First-principles data

[WC] YLiS2 in I41/amd: lowest optical phonon at the zone centre (negative if imaginary) = 106.4 cm⁻¹
[r²SCAN] Ag2RuW in I-4m2: density = 13.44 g/cm³, mean distance to the nearest neighbour = 2.780 Å, lattice constant a = 4.005 Å, lattice constant c = 7.716 Å, mean distance from the Ag site to its 12 nearest neighbours = 2.798 Å
[BEEF-vdW] ordered GaTe0.5Se0.5 in R-3m: lowest optical phonon at the zone centre (negative if imaginary) = 49.68 cm⁻¹
[r²SCAN] PdYCa2Ba in P4/mmm: mean Bader charge (Ba) = 0.60 e, mean Bader charge (Ca) = 1.18 e, mean Bader charge (Y) = 0.25 e, mean Bader charge (Pd) = -3.21 e
[r²SCAN] Pb3SiCl2 in C2/m: theoretical band gap = 0.00 eV
[r2SCAN+rVV10] Y3La4CaTe8 in R-3m: mean Bader charge (Ca) = 1.40 e, mean Bader charge (La) = 1.45 e, mean Bader charge (Y) = 1.68 e, mean Bader charge (Te) = -1.53 e
[r2SCAN+rVV10] HfSe3 in P21/m, at 600 K: lattice thermal conductivity (a) = 2.0 W/(m K), lattice thermal conductivity (b) = 3.8 W/(m K), lattice thermal conductivity (c) = 0.48 W/(m K)
[r2SCAN + spin-orbit coupling] scheelite-type TcAgO4 in I41/a: undoped Seebeck coefficient with scattering by density of states (900 K) = -920 μV/K
[r2SCAN+U] V3P4O14 in P21/c (remark: the magnetic order is undecided): largest atomic moment = 1.96 μB, magnetisation = 0.00 T, size of the spin polarisation at Fermi level = 0.00 %, lead of parallel spins over the best other order = -4 meV per magnetic atom
[r²SCAN] CaN2 in I4/mmm: thermal pressure at 300 K (a) = 4.6 MPa/K, thermal pressure at 300 K (b) = 4.6 MPa/K, thermal pressure at 300 K (c) = 4.7 MPa/K
[r²SCAN] PtRuY2 in P4/mmm: unscreened plasma energy of free electrons = 4.83 eV, least unscreened plasma energy over polarisations = 4.55 eV, lowest plasmon = 10.90 eV, plasmonic quality −ε1/ε2 at 633 nm = 0.13, sunlight absorbed by an opaque piece = 40 %, daylight through a 10 nm film = 35 %
[HSE03+SOC] SnCuPt4 (100) in C2/m, 6.6 Å thick film: work function = 5.11 eV
[the study of adsorption in BEEF-vdW (on RPBE's structures)] FeGe2 (110) in I4/mcm: spread of the adsorption energy of H over BEEF-vdW's ensemble = 0.17 eV, spread of the adsorption energy of N over BEEF-vdW's ensemble = 0.26 eV, spread of the adsorption energy of H less that of N over BEEF-vdW's ensemble = 0.35 eV
[r2SCAN+U+rVV10 shifted to the HSE06 gap] CoCuBr4 in I-4: theoretical onset above band gap = 0.06 eV, onset of direct absorption at 10 per μm = 2.10 eV, direct absorption at 589 nm = 10 per μm, efficiency of an ideal solar cell 0.5 μm thick by direct absorption = 23.2 %
[HSE06] tetragonal Er2Ge2O7, Er-site vacancy (remark: 4f levels left out): transition level above valence band (-1/-3) = 2.50 eV, transition level below conduction band (-1/-3) = 3.27 eV
[r²SCAN] FeAu2Cu in P4/mmm: formation energy = 0.03 eV/atom
[PBE0] monoclinic HfO2 in P21/c, In on Hf's site next to Y on Hf's site (remark: the host may rearrange around In_Hf–Y_Hf(0)): binding energy (positive if they attract) (In_Hf(0) + Y_Hf(0) → In_Hf–Y_Hf(0)) = 1.15 eV
[r2SCAN + spin-orbit coupling] Cr2Ni5Ir in Pbam: magnetic hardness parameter = 3.05, bound on the energy product = 37 kJ/m³, spin magnetisation = 0.43 T
[r²SCAN] HgLi2SiSSe3 in Cm: lowest optical phonon at the zone centre (negative if imaginary) = 40.91 cm⁻¹
[r²SCAN] PtNi2Hf in Cmcm: reflectance (450 nm) = 58 %, reflectance (550 nm) = 59 %, reflectance (633 nm) = 59 %, reflectance (650 nm) = 59 %
[r2SCAN+rVV10 with HSE06 band edges] orthorhombic Cs2Se3(010)/cubic InP(100) heterointerface: valence offset (film less substrate) = -1.04 eV, conduction offset (film less substrate) = -0.780 eV
[r2SCAN+rVV10] EuSrGeSe4 in Ama2: mean Bader basin volume (Sr) = 19.3 Å³, mean Bader basin volume (Eu) = 22.2 Å³, mean Bader basin volume (Ge) = 15.1 Å³, mean Bader basin volume (Se) = 35.2 Å³
[r²SCAN] Sr2Ir3AgGe4 in P-4m2: width of hyperbolic range = 0.00 eV, mean interband ε2 from 800 to 2500 nm = 44
[PET-OMat-S (machine-learned potential)] TaMoVCrC2 in P4mm, +1% uniaxial strain along [110] (remark: without LO-TO splitting): highest zone-center phonon = 657 cm-1